[r²SCAN+rVV10 with HSE06 band edges] ZrS3 (Cmcm, no. 63), H interstitial defect, growth conditions most conducive to defect formation (remark: further charges may be stable): formation energy E_f of the defect with charge +1 for a Fermi level at the top of the valence band = 0.49 eV, formation energy E_f of the defect with charge 0 for a Fermi level at the top of the valence band = 1.62 eV, formation energy E_f of the defect with charge -1 for a Fermi level at the top of the valence band = 2.56 eV
[r²SCAN] GeP2 (Pa-3, no. 205), external pressure of 16 GPa: lowest ω_opt(Γ) (< 0 if imaginary) = 105.4 cm⁻¹
[GGA-PBEsol] AuAlS2 (I-42d): atomic volume = 20.4 Å³/atom
[r²SCAN+rVV10] non-crystalline (Al2O3)0.399(SiO2)0.503(CaO)0.098 (remark: a learned potential made the glass; this method failed its lab check; its conductivities tend to be low): Allen-Feldman thermal conductivity at 100 K = 0.470 W/(m K), Allen-Feldman thermal conductivity at 150 K = 0.690 W/(m K), Allen-Feldman thermal conductivity at 200 K = 0.850 W/(m K), Allen-Feldman thermal conductivity at 250 K = 0.966 W/(m K), Allen-Feldman thermal conductivity at 400 K = 1.16 W/(m K), Allen-Feldman thermal conductivity at 500 K = 1.23 W/(m K)
[r²SCAN with HSE06 band edges] PtIn6Ge2O9 (Fm-3m, no. 225), Ge interstitial, growth conditions most conducive to defect formation (remark: further charges may be stable): formation energy E_f of the defect with charge +2 for a Fermi level at the top of the valence band = 2.02 eV, formation energy E_f of the defect with charge +1 for a Fermi level at the top of the valence band = 3.82 eV, formation energy E_f of the defect with charge 0 for a Fermi level at the top of the valence band = 5.38 eV
[r²SCAN] Sr2AgN (Cmcm, no. 63): colour parameter L* = 74, a* coordinate in CIELAB color space = -1, CIELAB b* = 5, C*ab = 5
[r²SCAN+rVV10 with HSE06 band edges] TaIr3 (100) [Pm-3m] deposited on SrO (100) [Fm-3m] (remark: this method failed a lab check: a barrier's change between two metals on one substrate): Ec − EF at the interface = 0.04 eV, EF − Ev at the interface = 4.73 eV
[HSE] Ag2Ga2SeS3 (C2, no. 5): calculated lowest direct bandgap = 2.03 eV, calculated electronic band gap Eg with SOC included = 2.01 eV